Calculated properties

Crystal	Symmetry	System	Functional	Remark	Result
SrCa2O3	P-3m1	holes	r2SCAN with spin–orbit coupling	-	Seebeck coefficient at 300 K and a carrier concentration of 1e+18 cm⁻³ 654 μV K⁻¹; Seebeck coefficient at 300 K and a carrier concentration of 1e+19 cm⁻³ 457 μV K⁻¹; Seebeck coefficient at 300 K and a carrier concentration of 1e+20 cm⁻³ 267 μV K⁻¹; Seebeck coefficient at 300 K and a carrier concentration of 1e+21 cm⁻³ 110 μV K⁻¹
ZnBeTe₂	#122	holes	HSE06 with spin–orbit coupling	-	Seebeck coefficient at 300 K and a carrier concentration of 1e+18 cm⁻³ 445 μV K⁻¹; Seebeck coefficient at 300 K and a carrier concentration of 1e+19 cm⁻³ 252 μV K⁻¹; Seebeck coefficient at 300 K and a carrier concentration of 1e+20 cm⁻³ 93 μV K⁻¹; Seebeck coefficient at 300 K and a carrier concentration of 1e+21 cm⁻³ 28 μV K⁻¹
PtP₂S₆	#5	holes	r2SCAN with spin–orbit coupling	The undoped crystal's own electrons and holes change the coefficient by 10 μV/K or more up to 10¹⁸ per cm³ at 900 K, and the second set's often at heavier doping and lower temperature too. Those values hang on the gap, and on giving electrons and holes the same relaxation time. r2SCAN usually makes a gap too narrow. HSE06 gives these bands a gap of 1.85 eV	Seebeck coefficient at 300 K and a carrier concentration of 1e+18 cm⁻³ 568 μV K⁻¹; Seebeck coefficient at 300 K and a carrier concentration of 1e+19 cm⁻³ 372 μV K⁻¹; Seebeck coefficient at 300 K and a carrier concentration of 1e+20 cm⁻³ 193 μV K⁻¹; Seebeck coefficient at 300 K and a carrier concentration of 1e+21 cm⁻³ 88 μV K⁻¹
Ba₂Cu₂S₃	#12	holes	HSE06 with spin–orbit coupling	-	Seebeck coefficient at 300 K and a carrier concentration of 1e+18 cm⁻³ 592 μV K⁻¹; Seebeck coefficient at 300 K and a carrier concentration of 1e+19 cm⁻³ 394 μV K⁻¹; Seebeck coefficient at 300 K and a carrier concentration of 1e+20 cm⁻³ 202 μV K⁻¹; Seebeck coefficient at 300 K and a carrier concentration of 1e+21 cm⁻³ 68 μV K⁻¹
CoSi₃P₃	#4	electrons in the conduction band	HSE06 with spin–orbit coupling	-	Seebeck coefficient at 300 K and a carrier concentration of 1e+18 cm⁻³ -594 μV K⁻¹; Seebeck coefficient at 300 K and a carrier concentration of 1e+19 cm⁻³ -397 μV K⁻¹; Seebeck coefficient at 300 K and a carrier concentration of 1e+20 cm⁻³ -213 μV K⁻¹; Seebeck coefficient at 300 K and a carrier concentration of 1e+21 cm⁻³ -73 μV K⁻¹
MgHg₃Te₄	#121	electrons in the conduction band	r2SCAN with spin–orbit coupling	The undoped crystal's own electrons and holes change the coefficient by 10 μV/K or more up to 10¹⁸ per cm³ at 600 K and up to 10¹⁸ at 900 K, and the second set's often at heavier doping and lower temperature too. Those values hang on the gap, and on giving electrons and holes the same relaxation time. r2SCAN usually makes a gap too narrow. HSE06 gives these bands a gap of 0.54 eV	Seebeck coefficient at 300 K and a carrier concentration of 1e+18 cm⁻³ -108 μV K⁻¹; Seebeck coefficient at 300 K and a carrier concentration of 1e+19 cm⁻³ -42 μV K⁻¹
Rb₃AlO₃	#12	holes	HSE06 with spin–orbit coupling	The holes are so heavy that they may hop rather than move in bands, which the calculation assumes	Seebeck coefficient at 300 K and a carrier concentration of 1e+18 cm⁻³ 686 μV K⁻¹; Seebeck coefficient at 300 K and a carrier concentration of 1e+19 cm⁻³ 488 μV K⁻¹; Seebeck coefficient at 300 K and a carrier concentration of 1e+20 cm⁻³ 296 μV K⁻¹; Seebeck coefficient at 300 K and a carrier concentration of 1e+21 cm⁻³ 139 μV K⁻¹
ErPtSb	#216	holes	r2SCAN with spin–orbit coupling	The undoped crystal's own electrons and holes change the coefficient by 10 μV/K or more up to 10¹⁸ per cm³ at 300 K, up to 10¹⁹ at 600 K and up to 10¹⁹ at 900 K, and the second set's often at heavier doping and lower temperature too. Those values hang on the gap, and on giving electrons and holes the same relaxation time. In the DFT code and without spin-orbit coupling, HSE06 gives these bands a gap of 0.67 eV	Seebeck coefficient at 300 K and a carrier concentration of 1e+18 cm⁻³ 310 μV K⁻¹; Seebeck coefficient at 300 K and a carrier concentration of 1e+19 cm⁻³ 167 μV K⁻¹; Seebeck coefficient at 300 K and a carrier concentration of 1e+20 cm⁻³ 56 μV K⁻¹
beta-Ga2Se3	Cc	holes	HSE06 with spin–orbit coupling	-	Seebeck coefficient at 300 K and a carrier concentration of 1e+18 cm⁻³ 483 μV K⁻¹; Seebeck coefficient at 300 K and a carrier concentration of 1e+19 cm⁻³ 291 μV K⁻¹; Seebeck coefficient at 300 K and a carrier concentration of 1e+20 cm⁻³ 131 μV K⁻¹; Seebeck coefficient at 300 K and a carrier concentration of 1e+21 cm⁻³ 50 μV K⁻¹
thallium tungstate	#164	holes	HSE06 with spin–orbit coupling	-	Seebeck coefficient at 300 K and a carrier concentration of 1e+18 cm⁻³ 696 μV K⁻¹; Seebeck coefficient at 300 K and a carrier concentration of 1e+19 cm⁻³ 497 μV K⁻¹; Seebeck coefficient at 300 K and a carrier concentration of 1e+20 cm⁻³ 299 μV K⁻¹; Seebeck coefficient at 300 K and a carrier concentration of 1e+21 cm⁻³ 106 μV K⁻¹
Sr₂PtTeO₆	#12	electrons in the conduction band	HSE06 with spin–orbit coupling	-	Seebeck coefficient at 300 K and a carrier concentration of 1e+18 cm⁻³ -491 μV K⁻¹; Seebeck coefficient at 300 K and a carrier concentration of 1e+19 cm⁻³ -300 μV K⁻¹; Seebeck coefficient at 300 K and a carrier concentration of 1e+20 cm⁻³ -160 μV K⁻¹; Seebeck coefficient at 300 K and a carrier concentration of 1e+21 cm⁻³ -98 μV K⁻¹
AgScP₂Se₆	#163	electrons in the conduction band	r2SCAN with spin–orbit coupling	-	Seebeck coefficient at 300 K and a carrier concentration of 1e+18 cm⁻³ -713 μV K⁻¹; Seebeck coefficient at 300 K and a carrier concentration of 1e+19 cm⁻³ -514 μV K⁻¹; Seebeck coefficient at 300 K and a carrier concentration of 1e+20 cm⁻³ -315 μV K⁻¹; Seebeck coefficient at 300 K and a carrier concentration of 1e+21 cm⁻³ -117 μV K⁻¹